Calculations on AuInTe2 (space group I-42m) with r2SCAN+rVV10 and r2SCAN (remark: signs depend on the cell's orientation) yield a piezoelectric stress coefficient e14 of -0.01 C/m2 and a piezoelectric stress coefficient e36 of -0.02 C/m2. With r2SCAN+rVV10 and r2SCAN, we obtain for cubic Ba4TiP4 (space group P-43n) (remark: signs depend on the cell's orientation) a piezoelectric stress coefficient e14 of 0.12 C/m2.